First-principles data

PBEsol+DMFT predicts that Co3Ni2 (P4/mmm) (+0.75% biaxial strain in the (110) plane) has a theoretical band gap of 0.0 eV.